r2SCAN gives Nb$_{2}$Rh$_{9}$Cu [P4/mmm] an energy above hull of 25 meV/atom, a cohesive energy of 5.84 eV/atom, a states at Fermi level of 0.86 per eV per atom, an unenhanced Sommerfeld coefficient of 24.2 mJ/(mol K²) and a density of 11.53 g/cm³.